First-principles data

Crystal & Space group & Functional & Result \\
\hline
GdCoGe & Pnma & r2SCAN & elastic constant C$_{44}$ 81.6 GPa; elastic constant C$_{55}$ 61.6 GPa; elastic constant C$_{66}$ 69.1 GPa \\
Pd5ZnS & P4/mmm & r2SCAN & bulk modulus 163 GPa \\